First-principles data

compound	space group	method	unit cell volume [Å³]	number of atoms in the cell
hexagonal Pd₆GeSi₂	P6̄2m, No. 189	GGA-PBEsol	127.7	9